{"formula": "amorphous Si40N40O20", "case": "Br_O", "xc": "DFT-HSE06", "remark": "this method missed its lab check in oxides; a learned potential made the glass", "standard deviation of the vertical 0 → +1 trap level above the valence band edge, taken over sites [eV]": 0.79, "standard deviation of the vertical 0 → -1 trap level above the valence band edge, taken over sites [eV]": 0.77}